r²SCAN gives NiCo3Zr2 [R-3m] (-0.75% biaxial strain in the (10-10) plane) a lattice constant c of 11.71 Å, a D_calc of 8.691 g/cm3, an average nearest-neighbour interatomic distance of 2.539 Å, a minimum first-shell coordination distance d_min of Zr of 2.811 Å, a d_max from Zr to its first coordination shell of 2.981 Å and a strain along the (10-10) plane normal of 0.608 %.

r²SCAN gives InSbO3 [Pna21] (remark: doubtful: two programs disagree under PBEsol) a lattice constant c of 5.655 Å.

r²SCAN predicts that ZnMo [I4/mmm] (-2% biaxial strain in the (100) plane) has a lattice constant c of 11.69 Å, a D_calc of 9.259 g/cm3, an average nearest-neighbour interatomic distance of 2.605 Å, a minimum first-shell coordination distance d_min of Zn of 2.594 Å, a d_max from Zn to its first coordination shell of 3.150 Å and a strain along the (100) plane normal of 1.521 %.

r²SCAN gives TaAgCu [P4/nmm] (-1% uniaxial strain along [100]) a lattice constant c of 12.24 Å, a D_calc of 12.43 g/cm3, an average nearest-neighbour interatomic distance of 2.742 Å, a minimum first-shell coordination distance d_min of Ta of 2.757 Å, a d_max from Ta to its first coordination shell of 3.017 Å and a mean transverse normal strain of 0.336 %.

r²SCAN predicts that a Se dopant on an Ag site in GaAgTe2 [I-42d] (1 in 8) has a lattice constant c of 12.14 Å and a ΔV/V (per-atom volumes) of 0.537 %.

GGA-PBEsol predicts that Pt4NiCu3 [P4/mmm] (+1.5% uniaxial strain along [100]) has a lattice constant c of 7.061 Å, a D_calc of 16.18 g/cm3, an average nearest-neighbour interatomic distance of 2.599 Å, a minimum first-shell coordination distance d_min of Ni of 2.591 Å, a d_max from Ni to its first coordination shell of 2.735 Å and a mean transverse normal strain of -0.601 %.

HSE predicts that Sc2YLi3S3Te3 [P31m] (+1.6% biaxial strain in the (10-10) plane) has a lattice constant c of 7.001 Å, a D_calc of 3.723 g/cm3, an average nearest-neighbour interatomic distance of 2.556 Å, a minimum first-shell coordination distance d_min of S of 2.417 Å, a d_max from S to its first coordination shell of 2.748 Å and a strain along the (10-10) plane normal of -0.899 %.

r²SCAN predicts that CdAuNi2 [P4/mmm] (-0.5% uniaxial strain along [100]) has a lattice constant c of 3.462 Å, a D_calc of 12.47 g/cm3, an average nearest-neighbour interatomic distance of 2.662 Å, a minimum first-shell coordination distance d_min of Ni of 2.662 Å, a d_max from Ni to its first coordination shell of 2.865 Å and a mean transverse normal strain of 0.225 %.